Crystal	Symmetry	Functional	Result
CsKPtTe₂	#44	HSE	volume of the conventional unit cell (Z = 2) 363.7 Å³
Ta₂RuCoSi₂	#166	r²SCAN	cell volume V (hexagonal axes) 290.7 Å³; number of formula units Z 3
ZrMo₃Ga₂C₂	#156	r2SCAN+SOC	volume of the unit cell (8 atoms) 112.2 Å³
NaHSe	P21/m	rev-vdW-DF2	unit cell volume (6 atoms) 115.4 Å³
PbGe2	P3m1	GGA-PBEsol	unit cell volume (12 atoms) 333.7 Å³
SrCaP2Se6	P21	HSEsol	unit-cell volume 505.6 Å³; number of atoms in the cell 20; volume per atom 25.28 Å³
RuSi2	Fm-3m	SevenNet-0 (machine-learned potential)	cell volume (Z = 4) 184.1 Å³; volume per atom 15.34 Å³
Cd₃SSeTe	#44	Stillinger-Weber (force field)	unit cell volume (Z = 2) 343.6 Å³; volume per atom 28.64 Å³
YVO2(SeO3)2	Aem2	HSE06+D3	volume of the unit cell (Z = 4) 600.0 Å³
C16H18O2S	P21	r2SCAN+rVV10	volume of the conventional unit cell (74 atoms) 677.1 Å³; volume per atom 9.150 Å³
AuAg	#221	EAM (force field)	cell volume 34.32 Å³; number of atoms in the cell 2; volume per atom 17.16 Å³
delafossite CuTaN₂	#166	r2SCAN+rVV10	volume of the unit cell (hexagonal axes, 12 atoms) 147.4 Å³
Hf₄Sn₂Bi₃Sb₃	#42	r2SCAN+SOC	volume of the unit cell (Z = 4) 1197 Å³
CsScCl₃	#194	r²SCAN	unit cell volume (20 atoms) 568.4 Å³
MnAl	#221	optB86b-vdW	unit cell volume (2 atoms) 25.07 Å³
Hf3SSe2Te3	R3	BEEF-vdW	cell volume V (hexagonal axes) 802.8 Å³; number of atoms in the cell 27; volume per atom 29.73 Å³
rock-salt YS	-	revTPSS	unit-cell volume 167.5 Å³; number of formula units Z 4; volume per atom 20.93 Å³
SrHgO₂	#166	HSEsol	cell volume (hexagonal axes) 235.8 Å³; number of atoms in the cell 12; volume per atom 19.65 Å³
K₄Ba₃Bi₇O₂₁	#123	r2SCAN+rVV10	conventional cell volume (Z = 1) 536.5 Å³
PbCdSeTe	R3m	GGA-PBEsol	volume of the unit cell (hexagonal axes) 328.9 Å³; number of atoms in the cell 12
thiospinel MgCr₂S₄	-	r²SCAN	unit cell volume 1052 Å³; number of formula units Z 8
Sr₂Th₂FeIr₅	#12	r²SCAN	unit cell volume (20 atoms) 438.4 Å³; volume per atom 21.92 Å³
Ce₂Br₅	#11	GGA-PBEsol	unit cell volume (14 atoms) 428.8 Å³
Mo₄Ni₃	#191	PET-OMat-S (machine-learned potential)	cell volume V 94.35 Å³; number of formula units Z 1; volume per atom 13.48 Å³